Simulation summary

When Cr(110) on HfO2(−111) (baddeleyite structure) is calculated with r2SCAN+rVV10 with HSE06 band edges, the electron barrier is 1.52 eV.